Calculated properties

compound & symmetry & case & functional & harmonic heat capacity at 298 K by r2SCAN [J/(mol K)] & observed \\
\hline
monoclinic AlGaO3 & C2/m & - & r2SCAN, harmonic, at constant volume & 85.0 & - \\
K3Pb5ThF17 & P1 & element: F & r2SCAN, harmonic, at constant volume & 601 & - \\
HfVSi & I4/mmm & - & r2SCAN, harmonic, at constant volume & 66.0 & - \\
C2TaTi & I41/amd & - & r2SCAN, harmonic, at constant volume & 71.2 & - \\
CaCo4P4Pr & P4/mmm & - & r2SCAN, harmonic, at constant volume & 220 & - \\
fluorite-type strontium dibromide (SrBr2) & - & - & r2SCAN, harmonic, at constant volume & 73.5 & SrBr2 (P4/n): heat capacity = 75.3 J/(mol K) (298 K) \\
NiH & Fm-3m & element: H & r2SCAN, harmonic, at constant volume & 34.0 & - \\
Sm2Zr2O7 & Fd-3m & - & r2SCAN, harmonic, at constant volume & 219 & heat capacity = 224.33 J/(mol K) (298 K) \\
B3KSi & R-3m & - & r2SCAN+rVV10, harmonic, at constant volume & 79.5 & - \\
BeO2Zn & Pna21 & - & r2SCAN+rVV10, harmonic, at constant volume & 65.2 & - \\
scandium sesquitelluride (Sc2Te3) & P21/m & - & r2SCAN+rVV10, harmonic, at constant volume & 119.5 & - \\
GeO8Pb3 & Immm & - & r2SCAN, harmonic, at constant volume & 236 & - \\
AgAl3Sb2Te2 & P-4m2 & element: Ag & r2SCAN+rVV10, harmonic, at constant volume & 184.8 & - \\
Sc4Co3Al16 & P4/mmm & - & r2SCAN, harmonic, at constant volume & 501 & - \\
Al2LaN3 & Cmc21 & - & r2SCAN, harmonic, at constant volume & 104.4 & - \\
CsF7Y2 & Cmmm & - & r2SCAN, harmonic, at constant volume & 220 & - \\
AgCsSe & P4/nmm & - & r2SCAN+rVV10, harmonic, at constant volume & 73.8 & - \\
B7Ir2Os5 & P-6m2 & - & r2SCAN, harmonic, at constant volume & 259 & - \\
gallium orthoarsenate (GaAsO4) & Pna21 & - & r2SCAN, harmonic, at constant volume & 105.6 & GaAsO4 (P3121): heat capacity = 118.26 J/(mol K) (298 K) \\
Na4AgF5 & Immm & - & r2SCAN, harmonic, at constant volume & 228 & - \\
Be2CdSe3 & Fdd2 & - & r2SCAN, harmonic, at constant volume & 129.6 & - \\
Sb3Se6Y & P21/m & - & r2SCAN+rVV10, harmonic, at constant volume & 241 & - \\
LiLuO6ScTa & Pm & - & r2SCAN, harmonic, at constant volume & 189 & - \\
C2Hf2Ti & C2/m & - & r2SCAN, harmonic, at constant volume & 97.5 & - \\
La3AgGeS7 & P63 & element: Ag & r2SCAN, harmonic, at constant volume & 276 & - \\
Al2Li4Nb4O25Ti5 & P1 & - & r2SCAN, harmonic, at constant volume & 720 & - \\
Cu3GaS4 & I-42m & - & r2SCAN, harmonic, at constant volume & 180.0 & - \\
CdK2O4Sn & C2 & - & r2SCAN, harmonic, at constant volume & 168.8 & - \\
MoScSi & Pnma & - & r2SCAN, harmonic, at constant volume & 66.0 & - \\
Fe2H12Li2LuY & I-42d & element: Li & r2SCAN, harmonic, at constant volume & 203 & - \\
Tc2Zr & Fd-3m & - & r2SCAN, harmonic, at constant volume & 71.4 & - \\
Mo4N7V2 & P63mc & - & r2SCAN, harmonic, at constant volume & 224 & - \\